According to r2SCAN meta-GGA, CsBiSI2 [P2_1/m] has a total magnetic moment per formula unit of 0.00 μB.

According to r2SCAN+rVV10, TiCl (titanium monochloride) [R-3m] has a total magnetic moment per formula unit of 0.00 μB.

At the r2SCAN+rVV10 level, CaAgPuCl6 [P-31c] shows a total magnetic moment per formula unit of 5.00 μB.

At the r2SCAN meta-GGA level, U2Cu3Al [P6_3/mmc] shows a total magnetic moment per formula unit of 0.00 μB.

At the r2SCAN meta-GGA level, CrTcAl2 [Fm-3m] shows a total magnetic moment per formula unit of 3.82 μB.

At the r2SCAN+rVV10 level, Cs2Mg(SeO3)2 [R-3m] shows a total magnetic moment per formula unit of 0.00 μB.

According to rev-vdW-DF2, BiOS [Cmce] has a total magnetic moment per formula unit of 0.00 μB.

According to r2SCAN meta-GGA, Y3MnSi5 [P-62m] has a total magnetic moment per formula unit of 2.9 μB.

According to r2SCAN meta-GGA, (TeOCl2)(Br2) [P1] has a total magnetic moment per formula unit of 0.00 μB.

According to r2SCAN+rVV10, Y3H2 [P6_3/mmc] has a total magnetic moment per formula unit of 0.00 μB.

At the r2SCAN meta-GGA level, LiCuBe4 [F-43m] shows a total magnetic moment per formula unit of 0.00 μB.

According to DFT (PBE), FeRh4Ge3 [Pbam] (remark: another spin order may be lower) has a total magnetic moment per formula unit of 2.37 μB.

At the WC level, austenitic Ni2MnGa shows a total magnetic moment per formula unit of 3.97 μB.

According to r2SCAN+rVV10, SrAl2S4 [C222] has a total magnetic moment per formula unit of 0.00 μB.

At the r2SCAN meta-GGA level, AgNpO2(SeO3) [P21/c] shows a total magnetic moment per formula unit of 0.00 μB.

At the DFT (PBEsol) level, AgCo7 [P-6m2] (remark: another spin order may be lower) shows a total magnetic moment per formula unit of 11.41 μB.

According to HSEsol, half-Heusler ErNiSb [F-43m] (remark: other calculations of this phase find no net moment) has a total magnetic moment per formula unit of 3.00 μB.

According to r2SCAN meta-GGA, KAg2F2 [R-3m] has a total magnetic moment per formula unit of 0.00 μB.

According to r2SCAN meta-GGA, Li4ZnSi [P6/mmm] has a total magnetic moment per formula unit of 0.00 μB.

At the r2SCAN meta-GGA level, Si3PON5 [Pc] shows a total magnetic moment per formula unit of 0.00 μB.

According to DFT (PBEsol), Fe3Si [Fm-3m] has a total magnetic moment per formula unit of 4.91 μB.

According to r2SCAN meta-GGA, Ba4PdIn3 [Pmm2] has a total magnetic moment per formula unit of 0.00 μB.

According to HSE06+D3, ScSeBr [P2_1/m] has a total magnetic moment per formula unit of 0.00 μB.

At the r2SCAN meta-GGA level, rock-salt nickel oxide (remark: not the ground state) shows a total magnetic moment per formula unit of 2.0 μB.